Computed values

Q: What does r²SCAN+rVV10 give for hexagonal Cs1 I3 Y1 [P6$_3$/mmc, No. 194] (remark: the crystal is unstable)?
A: The energy change ΔE on giving off solid I is 1.83 eV atom⁻¹.